r2SCAN gives In24Sn5 (I-43m) an atomization energy per atom of 2.50 eV per atom, a N(EF) of 0.47 per eV per atom, a bare electronic specific heat coefficient γ of 32.2 mJ/(mol K²), a calculated density of 7.12 g/cm³ and a heat of formation with spin-orbit effects included of 0.049 eV per atom.
PBEsol+DMFT predicts that orthorhombic AuV (Pmma) has a γel of 9.098 mJ/(mol K²).
r2SCAN predicts that LaZn2Al3 (C2/m) has an energy above the ground-state hull of 81 meV per atom, an atomization energy per atom of 3.28 eV per atom, a N(EF) of 0.30 per eV per atom, a bare electronic specific heat coefficient γ of 4.32 mJ/(mol K²) and a calculated density of 4.99 g/cm³.
r2SCAN predicts that LaRu2 (P63/mmc) has an energy above the ground-state hull of 38 meV per atom, an atomization energy per atom of 5.63 eV per atom, a N(EF) of 0.90 per eV per atom, a bare electronic specific heat coefficient γ of 6.39 mJ/(mol K²) and a calculated density of 10.03 g/cm³. When LaRu2 (Fd-3m) is measured, the Sommerfeld coefficient is 51 mJ/(mol K²) (polycrystal).
r2SCAN gives monoclinic Sc2Se (C2/m) an energy above the ground-state hull of 105 meV per atom, an atomization energy per atom of 4.65 eV per atom, a N(EF) of 0.66 per eV per atom, a bare electronic specific heat coefficient γ of 4.65 mJ/(mol K²) and a calculated density of 4.50 g/cm³.
r2SCAN gives orthorhombic Fe3GeN (Cmcm) an energy above the ground-state hull of 118 meV per atom, an atomization energy per atom of 4.52 eV per atom, a N(EF) of 0.45 per eV per atom, a bare electronic specific heat coefficient γ of 5.30 mJ/(mol K²) and a calculated density of 7.50 g/cm³.
r2SCAN+U gives orthorhombic VP2O7 (Fdd2) a vibrational entropy S_vib at T = 50 K of 12 J/(mol K), a vibrational entropy S_vib at T = 100 K of 40 J/(mol K), a vibrational entropy S_vib at T = 200 K of 101 J/(mol K), a vibrational entropy S_vib at T = 298 K of 156 J/(mol K), a vibrational entropy S_vib at T = 600 K of 285 J/(mol K) and a vibrational entropy S_vib at T = 1000 K of 399 J/(mol K).
r2SCAN predicts that hexagonal GaMn6Ge (P-6m2) has an energy above the ground-state hull of 31 meV per atom, an atomization energy per atom of 3.39 eV per atom, a N(EF) of 0.63 per eV per atom, a bare electronic specific heat coefficient γ of 11.92 mJ/(mol K²) and a calculated density of 7.09 g/cm³.
r2SCAN predicts that monoclinic FeSbSe (P21/c) has a vibrational entropy S_vib at T = 50 K of 5.1 J/(mol K), a vibrational entropy S_vib at T = 100 K of 23.4 J/(mol K), a vibrational entropy S_vib at T = 200 K of 59.7 J/(mol K), a vibrational entropy S_vib at T = 298 K of 86.1 J/(mol K), a vibrational entropy S_vib at T = 600 K of 135.9 J/(mol K) and a vibrational entropy S_vib at T = 1000 K of 173.7 J/(mol K).
r2SCAN, harmonic, at constant volume gives cubic ZnPtSc2 (Fm-3m) a Cv (r2SCAN, harmonic, T = 298 K) of 94.8 J/(mol K).
PBEsol+DMFT predicts that orthorhombic CuNiRhZr (Pmmm) ([001] axis strained uniaxially by +3%) has a γel of 1.652 mJ/(mol K²).
r2SCAN, quasi-harmonic to first order, at constant pressure, with the electrons' part, if any predicts that rhombohedral Ti5CN4 (R-3m) has a r2SCAN-calculated heat capacity Cp at room temperature of 187 J/(mol K).